anti-Ruddlesden-Popper Sr4Sb2O by HSE06 => cell volume 427.7 Å³, number of formula units Z 2
Ba2Ca6ZnAg3 (space group I4mm) by r2SCAN => cell volume 803.4 Å³, number of formula units Z 2
MgPb2SSe2 (space group P-3m1) by LAK => cell volume (6 atoms) 160.9 Å³
Fe4GeSi3 (space group R3) by PBE => cell volume (hexagonal axes) 274.7 Å³, number of formula units Z 3, volume per atom 11.45 Å³
Zr6Ti4Sb7 (space group P-31m) by r2SCAN => cell volume 357.7 Å³, number of atoms in the cell 17
Li3Ag2F5 (space group Immm) by PET-MAD-S 1.6 (machine-learned potential) => cell volume 211.4 Å³, number of atoms in the cell 20
CuIn3S4 (space group R3m) by r2SCAN => cell volume (hexagonal axes) 520.1 Å³, number of atoms in the cell 24
SrCa4CdTe6 (space group C2/m) by PBEsol => cell volume 753.5 Å³, number of formula units Z 2, volume per atom 31.40 Å³
NbVAu8Ag2 (space group P4/mmm) by PET-OMat-S (machine-learned potential) => cell volume 210.5 Å³, number of formula units Z 1
Sc2AuGa3 (space group P3m1) by HISS => cell volume 109.3 Å³, number of formula units Z 1
MnI2 (manganese(II) iodide) (space group Pnnm) by r2SCAN+U => cell volume (Z = 6) 633.6 Å³, volume per atom 35.20 Å³
HfZr2N3 (space group P21/m) by HISS => cell volume 140.5 Å³, number of formula units Z 2, volume per atom 11.71 Å³
BeBrCl (space group Ima2) by PET-OMAD-S+D3(BJ) (machine-learned potential) => cell volume (12 atoms) 272.9 Å³, volume per atom 22.74 Å³
Gd16Ti15O45(BO3) (space group P1) by r2SCAN+U => cell volume (Z = 1) 948.8 Å³, volume per atom 11.86 Å³
Cd2ZnS2Se (space group Imm2) by PBEsol => cell volume (12 atoms) 286.7 Å³
HfTiNbN3 (space group I4mm) by HSE06 => cell volume 127.4 Å³, number of atoms in the cell 12
Hf3Si3As8 (space group C2) by r2SCAN => cell volume (28 atoms) 624.1 Å³
HfTe2 (hafnium ditelluride) (space group P63mc) by r2SCAN+D3(BJ) => cell volume (6 atoms) 187.4 Å³
Ba2ZnGaPO3 (space group P4/nmm) by HSE06+D3 => cell volume 259.8 Å³, number of formula units Z 2
L12 LaPb3 (space group Pm-3m) by MACE-MPA-0 (machine-learned potential) => cell volume (4 atoms) 121.9 Å³, volume per atom 30.46 Å³
Sr5Ca3Si4 (space group Pm) by r2SCAN => cell volume (12 atoms) 372.0 Å³
PbGe9 (space group Cm) by HSE12s => cell volume 488.1 Å³, number of formula units Z 2
Zr5PtP (space group Cc) by r2SCAN => cell volume (28 atoms) 593.9 Å³, volume per atom 21.21 Å³
AlGaO2 (space group Imm2) by HSE06 => cell volume 104.9 Å³, number of formula units Z 2, volume per atom 13.12 Å³